Calculated properties

We ran HSE06 hybrid DFT on S on O's site in amorphous SiO2 (mean over sites) (remark: this method missed its lab check; a learned potential made the glass; HSE06 spreads holes too much in silica) and found that its vertical level above valence band (charge -1 to 0) is 4.94 eV and its vertical level below conduction band (charge -1 to 0) is 2.55 eV.